crystal & symmetry & system & method & remark & magnetic moment per atom [μB/atom] \\
\hline
FeGaTa & #74 & - & r2SCAN & - & 0.8 \\
H$_{3}$IrO$_{2}$Th$_{2}$ & #107 & - & r2SCAN+rVV10 & - & 0.0 \\
Fe2Co3Ge & P-3m1 & (10-10) surface, 3.4 Å film & PBEsol & - & 1.7 \\
Rb2Au & P42/mnm & - & r2SCAN & - & 0.2 \\
As$_{7}$Ge$_{4}$InRb$_{2}$ & #38 & - & r2SCAN & the magnetic order is undecided & 0.0 \\
Cs3EuP2S8 & P21, no. 4 & - & r2SCAN+rVV10 & - & 0.4 \\
LiCrS2 & C2/m & at 3 GPa & HSEsol & - & 0.0 \\
As$_{2}$Ge$_{2}$Te$_{5}$ & #164 & - & r2SCAN+rVV10 & - & 0.0 \\
AsBa$_{4}$NiO$_{8}$ & #65 & - & PBEsol & - & 0.1 \\
Ca2MnSe3 & Cmcm & - & r2SCAN+rVV10 & - & 0.0 \\
LaOSbZn & #129 & - & HSE06 & - & 0.0 \\
Nb2Mn4Si5 & Ibam & - & r2SCAN & - & 0.0 \\